{"compound": "TaKRb₂Se₄", "space_group": "I4̄2m", "method": "r2SCAN+SOC", "SO split-off energy [eV]": 0.19, "spin-orbit-induced spin splitting in the valence band [meV]": 0.00, "magnitude of the conduction-band spin splitting [meV]": 0.00, "conduction-band spin-splitting coefficient α [eV Å]": 0.08}